tetragonal Ta-Rh-W compound TaRhW2 in #123; DFT-r2SCAN; atomic volume: 16.0 Å3/atom